DFT results

compound; symmetry; system; method; remark; result
Fm-3m RbBr(100) on Fddd InOF(011); -; -; r2SCAN+rVV10; -; "work of interfacial separation 0.616 J/m²; shortest nearest-neighbor distance across the interface 2.61 Å; interfacial dipole -1.43 eV"
Cu2Sr3Si2; C2/m; -; r2SCAN meta-GGA; -; "⟨V_Bader⟩(Sr) 20.9 Å³; ⟨V_Bader⟩(Cu) 24.3 Å³; ⟨V_Bader⟩(Si) 34.4 Å³"
Fe3Pt in contact with 4H-SiC(0001); -; -; r2SCAN with HSE06 band edges; this method failed its lab check; "Ec − EF at the interface 1.48 eV; EF − Ev at the interface 1.66 eV"
CuS in contact with GaN(0001); -; -; r2SCAN with HSE06 band edges; this method failed its lab check; "Ec − EF at the interface 0.67 eV; EF − Ev at the interface 2.48 eV"
TiUNa2Se4; P2/m; -; r2SCAN meta-GGA; -; magnetization 0.24 T
tin(II) tetrafluoroborate (Sn(BF4)2); C2/m; valence-band holes; r2SCAN + spin-orbit coupling; -; "thermoelectric power at 600 K and a carrier density of 1e+18 cm⁻³ 756 μV/K; thermoelectric power at 600 K and a carrier density of 1e+19 cm⁻³ 557 μV/K; thermoelectric power at 600 K and a carrier density of 1e+20 cm⁻³ 359 μV/K; thermoelectric power at 600 K and a carrier density of 1e+21 cm⁻³ 164 μV/K"
AlInSrGe2; P3m1; -; r2SCAN meta-GGA; -; "reflectivity (450 nm) 55 %; reflectivity (550 nm) 48 %; reflectivity (633 nm) 48 %; reflectivity (650 nm) 48 %"
L21 AlVCo2; -; neutral v(Co), at the Co-rich extreme; r2SCAN meta-GGA; -; defect formation energy 2.0 eV